We ran PET-OMAD-S (machine-learned potential) on VMoC2 in P4/mmm and found that its unit cell volume (4 atoms) is 38.10 Å³. When Au1 Cl3 Li2 in P-3m1 is calculated with PET-MAD-S 1.6 (machine-learned potential), the cell volume (6 atoms) is 110.1 Å³. When RuCoNi2Si8 in P4mm is calculated with PET-OMat-S (machine-learned potential), the cell volume V is 163.8 Å³ and the number of formula units Z is 1. We ran r²SCAN on Pd8 Rh1 in I4/mmm and found that its cell volume V (Z = 2) is 267.2 Å³. We ran r²SCAN on As2SnTeSe4 in P1 and found that its unit-cell volume is 268.7 Å³, its number of formula units Z is 1 and its volume per atom is 33.59 Å³. We ran GGA-PBEsol on Y4SeTe5 in C2/m and found that its cell volume V is 642.2 Å³, its number of formula units Z is 2 and its volume per atom is 32.11 Å³. We ran GGA-PBE on Hf1 Pt1 Si1 in F-43m and found that its conventional cell volume (Z = 4) is 227.9 Å³. We ran rev-vdW-DF2 on As2 Ga1 K2 Li1 in Ibam and found that its unit cell volume is 599.0 Å³, its number of atoms in the cell is 24 and its volume per atom is 24.96 Å³. We ran r2SCAN+rVV10 on brizziite (sodium metaantimonate) and found that its volume of the conventional unit cell (hexagonal axes, Z = 6) is 383.1 Å³. We ran BLYP on Ge1 Mo1 Si3 Ta1 in Amm2 and found that its unit cell volume (Z = 2) is 185.0 Å³ and its volume per atom is 15.42 Å³. When barium difluoride in P-62m is calculated with PET-OMAD-S (machine-learned potential), the cell volume V is 156.8 Å³, the number of atoms in the cell is 9 and the volume per atom is 17.43 Å³. We ran r2SCAN+rVV10 on BiBeCl5 in P-1 and found that its unit cell volume (14 atoms) is 347.5 Å³. When Be1 Mn1 Zr1 in Cmcm is calculated with r²SCAN, the cell volume (24 atoms) is 355.0 Å³. When cubic perovskite rubidium trifluorocadmate is calculated with PBEsol+D3, the cell volume V is 85.07 Å³ and the number of atoms in the cell is 5. We ran PET-OMat-S (machine-learned potential) on CuAu-I ordered Ga0.5In0.5As in P-4m2 and found that its volume of the conventional unit cell (4 atoms) is 106.8 Å³ and its volume per atom is 26.69 Å³. We ran PET-OMat-S (machine-learned potential) on NiRu3Si8 in Pm-3m and found that its conventional cell volume is 177.9 Å³ and its number of atoms in the cell is 12. When NaVS2 in P-3m1 is calculated with MACE-MPA-0 (machine-learned potential), the volume of the conventional unit cell (4 atoms) is 72.10 Å³. When Cu2 Hg1 S2 Se1 Si1 Te1 in P1 is calculated with HSE, the unit cell volume is 178.7 Å³, the number of formula units Z is 1 and the volume per atom is 22.33 Å³. We ran PET-OMat-S (machine-learned potential) on Cu2GaPSe4 in I-42m and found that its cell volume V is 370.8 Å³, its number of atoms in the cell is 16 and its volume per atom is 23.17 Å³. When Ag1 S4 Sc1 Sn1 in Imma is calculated with r2SCAN+D3(BJ)-ATM, the unit-cell volume (28 atoms) is 615.5 Å³. We ran DFT-LDA on B20 RuGe in P213 and found that its volume of the conventional unit cell is 111.5 Å³ and its number of atoms in the cell is 8. We ran r2SCAN+rVV10 on PtC10N2H10Cl2 in P-1 and found that its unit cell volume is 274.0 Å³ and its number of formula units Z is 1. We ran GGA-PBE on ordered Ge0.5Si0.5C in P3m1 and found that its conventional cell volume is 91.41 Å³, its number of atoms in the cell is 8 and its volume per atom is 11.43 Å³. When Cs2 F6 Ni1 Pd1 in Fm-3m is calculated with GGA-PBE, the unit cell volume (40 atoms) is 648.8 Å³. We ran PET-OMAD-S+D3(BJ) (machine-learned potential) on InAlSb2 in P3m1 and found that its unit-cell volume is 122.4 Å³ and its number of formula units Z is 1. When yttrium monotelluride in P63/mmc is calculated with r²SCAN, the volume of the conventional unit cell (4 atoms) is 118.6 Å³. We ran rev-vdW-DF2 on Al1 As1 In4 P4 in Imm2 and found that its unit-cell volume is 515.5 Å³, its number of formula units Z is 2 and its volume per atom is 25.78 Å³. When C1 Cl2 N2 Sr2 in C2/m is calculated with r²SCAN, the unit cell volume (Z = 2) is 297.4 Å³ and the volume per atom is 21.24 Å³. When MgCd3Te4 in R3m is calculated with HSE, the cell volume V (hexagonal axes) is 837.8 Å³ and the number of formula units Z is 3. We ran GGA-PBE on GeSe2 in I-42d and found that its cell volume V (12 atoms) is 352.3 Å³ and its volume per atom is 29.36 Å³. When Ti2MoNi in P4/mmm is calculated with r2SCAN+SOC, the unit cell volume (Z = 1) is 58.28 Å³. We ran r2SCAN+U+rVV10 on Ag2 Br6 K1 Mn1 in P1 and found that its cell volume (Z = 1) is 309.6 Å³.